Computed values

According to r2SCAN, BaSrSnO4 (Cmcm, No. 63) has a percent change in lattice parameter a per 1% change in volume of 0.35, a Δb/b (%) per 1% ΔV/V of 0.29 and a percent change in lattice parameter c per 1% change in volume of 0.35.
At the r²SCAN+U level, KCaNpCl6 (P-31c, No. 163) shows an E above hull of 40 meV per atom and a mass density of 2.97 g/cm³.
At the r2SCAN level, the Ba3MnN3(0001) surface (P63/m, No. 176) (Ba3MnN3-terminated, with Ba3MnN3 beneath) shows a Ba surface-atom displacement along the outward normal, referenced to the slab center of 0.00 Å, a Mn surface-atom displacement along the outward normal, referenced to the slab center of -0.17 Å and a N surface-atom displacement along the outward normal, referenced to the slab center of -0.13 Å.
According to r²SCAN with HSE06's shift, melt-quenched amorphous Sn0.14Ge0.17Se0.69 (remark: a learned potential made the glass) has a n at 1550 nm of 2.666.
At the r2SCAN level, VFePt2 (P4/mmm) shows a ⟨q_Bader⟩(V) of 1.17 e, a ⟨q_Bader⟩(Fe) of 0.70 e and a ⟨q_Bader⟩(Pt) of -0.94 e.
At the r²SCAN+rVV10 level, CaLa2Se4 (P2/m) (at 600 K) shows a frequency below which phonons contribute 50% of κL in 100 nm grains of 52 cm-1 and a frequency below which phonons contribute 90% of κL in 100 nm grains of 119 cm-1.
At the r2SCAN level, ordered Hf0.5Zr0.5Fe (P4/mmm, No. 123) shows an antiferromagnetic transition temperature of 498 K, a MFA critical temperature Tc of 584 K, a Curie–Weiss temperature of 214 K and a lowest spin-wave speed c_min of 41 km/s.
At the r2SCAN level, NiRh2Pt (I-4m2) shows a partial DOS of Ni 3d states at EF per eV and Ni atom of 1.32, a partial DOS of Rh 4d states at EF per eV and Rh atom of 1.26 and a partial DOS of Pt 5d states at EF per eV and Pt atom of 0.87.